When Ba6AuN3 in P21/m is calculated with r²SCAN+rVV10, the cell volume (20 atoms) is 628.4 Å³.
We ran r²SCAN on ordered Hf0.375Zr0.625N in P-6m2 and found that its unit cell volume (16 atoms) is 189.7 Å³ and its volume per atom is 11.86 Å³.
We ran PBEsol on Cs2SiCl6 in Fm-3m and found that its unit-cell volume (36 atoms) is 1044 Å³ and its volume per atom is 28.99 Å³.
When SrPtH3 in Pm-3m is calculated with r²SCAN, the volume of the conventional unit cell (Z = 1) is 56.10 Å³ and the volume per atom is 11.22 Å³.
When CoCu in Pm-3m is calculated with PET-OMat-S (machine-learned potential), the volume of the unit cell (Z = 1) is 22.66 Å³.
We ran r²SCAN on AuRhS2 in R-3m and found that its unit cell volume (hexagonal axes, Z = 3) is 227.9 Å³.
When Cu2TiN2 in P-3m1 is calculated with HISS, the unit cell volume (Z = 1) is 50.41 Å³ and the volume per atom is 10.08 Å³.
We ran r²SCAN on wurtzite CdO and found that its volume of the conventional unit cell is 65.00 Å³ and its number of formula units Z is 2.
We ran r²SCAN+rVV10 on Sb3TeCl7 in Cm and found that its unit cell volume is 711.0 Å³ and its number of formula units Z is 2.
We ran PET-MAD-S 1.6 (machine-learned potential) on ordered Cd0.75Mg0.25S0.25Se0.75 in P3m1 and found that its conventional cell volume (8 atoms) is 218.0 Å³ and its volume per atom is 27.25 Å³.
When Cu2Ga2SSe3 in C2 is calculated with LDA, the unit cell volume is 321.2 Å³ and the number of formula units Z is 2.
We ran PBEsol on TlPbGaF6 in P3 and found that its unit cell volume (9 atoms) is 147.6 Å³ and its volume per atom is 16.40 Å³.
When Ge2Sn3S2Se8 in P3m1 is calculated with SevenNet-l3i5+D3(BJ) (machine-learned potential), the volume of the unit cell is 359.0 Å³, the number of formula units Z is 1 and the volume per atom is 23.93 Å³.
We ran MACE-MPA-0 (machine-learned potential) on ordered AgAlSe0.5S1.5 in C2 and found that its cell volume is 362.7 Å³ and its number of atoms in the cell is 16.
When Ga3PAs2 in P3m1 is calculated with GFN1-xTB (tight binding), the volume of the unit cell (Z = 1) is 141.3 Å³.
When cubanite (CuFe2S3) is calculated with r²SCAN, the cell volume (24 atoms) is 441.1 Å³.
We ran PBEsol on YIrAgAl5 in C2/m and found that its volume of the conventional unit cell (32 atoms) is 574.3 Å³ and its volume per atom is 17.95 Å³.
We ran PBEsol on NbIrCuAl5 in P3m1 and found that its cell volume V is 123.9 Å³ and its number of atoms in the cell is 8.
We ran r²SCAN on Hf4Ru3Rh in Im-3m and found that its unit cell volume is 270.9 Å³ and its number of formula units Z is 2.
When KGaSnO4 in Pna21 is calculated with r²SCAN, the volume of the unit cell is 468.2 Å³ and the number of atoms in the cell is 28.
When CuAu2InSb2 in P-4m2 is calculated with r²SCAN-L, the unit-cell volume is 139.9 Å³ and the number of formula units Z is 1.
When Mg2Hg2ZnSe5 in Imm2 is calculated with r²SCAN, the unit cell volume is 535.4 Å³ and the number of formula units Z is 2.
When SiC3 in I-42d is calculated with r²SCAN, the cell volume is 126.4 Å³, the number of formula units Z is 4 and the volume per atom is 7.900 Å³.
When 1T-PdS2 is calculated with LDA (remark: doubtful: it relaxed to a cell whose proportions differ from the given one's by over 8%), the unit-cell volume (Z = 1) is 47.72 Å³.